Calculated properties

Within DFT-r2SCAN, Zr5Pb3Si (P63/mcm) is found to have a vibrational contribution to the entropy at 50 K of 40.5 J/(mol K), a vibrational contribution to the entropy at 100 K of 123.3 J/(mol K), a vibrational contribution to the entropy at 200 K of 248.4 J/(mol K), a vibrational contribution to the entropy at 298 K of 331.2 J/(mol K), a vibrational contribution to the entropy at 600 K of 483.3 J/(mol K) and a vibrational contribution to the entropy at 1000 K of 596.7 J/(mol K).

Within DFT-r2SCAN, MgScGaO4 (Imma) is found to have a vibrational contribution to the entropy at 50 K of 2.8 J/(mol K), a vibrational contribution to the entropy at 100 K of 17.5 J/(mol K), a vibrational contribution to the entropy at 200 K of 63.0 J/(mol K), a vibrational contribution to the entropy at 298 K of 108.5 J/(mol K), a vibrational contribution to the entropy at 600 K of 211.4 J/(mol K) and a vibrational contribution to the entropy at 1000 K of 296.1 J/(mol K).

rhombohedral ZnMn(CO3)2 (#148) was studied in r2SCAN+U, where its vibrational contribution to the entropy at 50 K equals 8 J/(mol K), its vibrational contribution to the entropy at 100 K equals 38 J/(mol K), its vibrational contribution to the entropy at 200 K equals 107 J/(mol K), its vibrational contribution to the entropy at 298 K equals 163 J/(mol K), its vibrational contribution to the entropy at 600 K equals 291 J/(mol K) and its vibrational contribution to the entropy at 1000 K equals 403 J/(mol K).

Within r2SCAN+rVV10, triclinic CaPO3F·2H2O (#2) is found to have a vibrational contribution to the entropy at 50 K of 13 J/(mol K), a vibrational contribution to the entropy at 100 K of 48 J/(mol K), a vibrational contribution to the entropy at 200 K of 120 J/(mol K), a vibrational contribution to the entropy at 298 K of 180 J/(mol K), a vibrational contribution to the entropy at 600 K of 319 J/(mol K) and a vibrational contribution to the entropy at 1000 K of 442 J/(mol K).

monoclinic Li2UBr6 (#12) was studied in r2SCAN+U, where its vibrational contribution to the entropy at 50 K equals 88.2 J/(mol K), its vibrational contribution to the entropy at 100 K equals 189.0 J/(mol K), its vibrational contribution to the entropy at 200 K equals 323.1 J/(mol K), its vibrational contribution to the entropy at 298 K equals 407.7 J/(mol K), its vibrational contribution to the entropy at 600 K equals 561.6 J/(mol K) and its vibrational contribution to the entropy at 1000 K equals 675.9 J/(mol K).

Within DFT-r2SCAN, Ta2N (P-31m) is found to have a vibrational contribution to the entropy at 50 K of 5.4 J/(mol K), a vibrational contribution to the entropy at 100 K of 22.5 J/(mol K), a vibrational contribution to the entropy at 200 K of 52.5 J/(mol K), a vibrational contribution to the entropy at 298 K of 75.0 J/(mol K), a vibrational contribution to the entropy at 600 K of 121.5 J/(mol K) and a vibrational contribution to the entropy at 1000 K of 158.4 J/(mol K). Experiment gives Ta2N (hexagonal) a standard entropy of 74.5 J/(mol K) (298 K).

DyGa (Cmcm) was studied in DFT-r2SCAN, where its vibrational contribution to the entropy at 50 K equals 11.6 J/(mol K), its vibrational contribution to the entropy at 100 K equals 33.6 J/(mol K), its vibrational contribution to the entropy at 200 K equals 63.8 J/(mol K), its vibrational contribution to the entropy at 298 K equals 82.8 J/(mol K), its vibrational contribution to the entropy at 600 K equals 117.0 J/(mol K) and its vibrational contribution to the entropy at 1000 K equals 142.4 J/(mol K).

orthorhombic La3CoO6 (#36) was studied in r2SCAN+U, where its vibrational contribution to the entropy at 50 K equals 19 J/(mol K), its vibrational contribution to the entropy at 100 K equals 67 J/(mol K), its vibrational contribution to the entropy at 200 K equals 165 J/(mol K), its vibrational contribution to the entropy at 298 K equals 242 J/(mol K), its vibrational contribution to the entropy at 600 K equals 400 J/(mol K) and its vibrational contribution to the entropy at 1000 K equals 524 J/(mol K).

tetragonal KTeOF3 (#86) was studied in DFT-r2SCAN, where its vibrational contribution to the entropy at 50 K equals 24.0 J/(mol K), its vibrational contribution to the entropy at 100 K equals 63.0 J/(mol K), its vibrational contribution to the entropy at 200 K equals 127.8 J/(mol K), its vibrational contribution to the entropy at 298 K equals 175.8 J/(mol K), its vibrational contribution to the entropy at 600 K equals 271.8 J/(mol K) and its vibrational contribution to the entropy at 1000 K equals 345.6 J/(mol K).

triclinic K2Co(SeO4)2·2H2O (#2) was studied in r2SCAN+U, where its vibrational contribution to the entropy at 50 K equals 38 J/(mol K), its vibrational contribution to the entropy at 100 K equals 118 J/(mol K), its vibrational contribution to the entropy at 200 K equals 260 J/(mol K), its vibrational contribution to the entropy at 298 K equals 376 J/(mol K), its vibrational contribution to the entropy at 600 K equals 623 J/(mol K) and its vibrational contribution to the entropy at 1000 K equals 832 J/(mol K).

Within r2SCAN+rVV10, rhombohedral Sc3In3HfSe8 (#166) is found to have a vibrational contribution to the entropy at 50 K of 104 J/(mol K), a vibrational contribution to the entropy at 100 K of 255 J/(mol K), a vibrational contribution to the entropy at 200 K of 474 J/(mol K), a vibrational contribution to the entropy at 298 K of 615 J/(mol K), a vibrational contribution to the entropy at 600 K of 870 J/(mol K) and a vibrational contribution to the entropy at 1000 K of 1060 J/(mol K).

Within DFT-r2SCAN, tetragonal Th2N2Te (#139) is found to have a vibrational contribution to the entropy at 50 K of 22.5 J/(mol K), a vibrational contribution to the entropy at 100 K of 59.0 J/(mol K), a vibrational contribution to the entropy at 200 K of 113.5 J/(mol K), a vibrational contribution to the entropy at 298 K of 153.5 J/(mol K), a vibrational contribution to the entropy at 600 K of 232.5 J/(mol K) and a vibrational contribution to the entropy at 1000 K of 294.5 J/(mol K).